Compound; Symmetry; System; Method; Instantaneous local magnetic moment along one axis from DMFT on the frontier bands [μB]
CuB₄O₇; Cmcm, orthorhombic; bands: r2scan, kelvin: 600; r2SCAN+DMFT on the frontier bands at 600 K; 1